Computed values

r2SCAN meta-GGA gives As2Mn3 in Amm2, no. 38 a cell volume V of 174.1 Å³ and a number of formula units Z of 2.
DFT (PBE) predicts that CeNi2Si2 in I4/mmm, no. 139 has a cell volume V of 155.5 Å³ and a number of atoms in the cell of 10.
r2SCAN meta-GGA gives KO10P3Th in P2_12_12_1, no. 19 a cell volume V (60 atoms) of 847.8 Å³ and a volume per atom of 14.13 Å³.
r2SCAN meta-GGA gives HfTi2N3 in I4/mmm a cell volume V (Z = 2) of 124.1 Å³ and a volume per atom of 10.34 Å³.
DFT-LDA predicts that Nb10SnPb in C2/m has a cell volume V (24 atoms) of 430.1 Å³.
vdW-DF-cx predicts that BaCa2O5Sr2 in C2/m, no. 12 has a cell volume V (20 atoms) of 330.4 Å³.
r2SCAN meta-GGA predicts that SiC (carborundum) in C2/m, no. 12 has a cell volume V of 173.2 Å³, a number of formula units Z of 8 and a volume per atom of 10.82 Å³.
DFT (PBEsol) predicts that Ba2HfS2Se2 in I4/mmm, no. 139 has a cell volume V (Z = 2) of 389.0 Å³.
r2SCAN meta-GGA gives C2TaTi in R-3m, no. 166 a cell volume V (hexagonal axes) of 128.2 Å³ and a number of formula units Z of 3.
RPBE+D3 gives SnO2 (tin(IV) oxide) in P6_222, no. 180 a cell volume V of 209.9 Å³, a number of formula units Z of 3 and a volume per atom of 23.33 Å³.
DFT (PBEsol) gives Ta6NiZn in Pm-3 a cell volume V of 131.0 Å³ and a number of formula units Z of 1.
r2SCAN meta-GGA gives Cd3GeO4 in P1, no. 1 a cell volume V (8 atoms) of 132.6 Å³.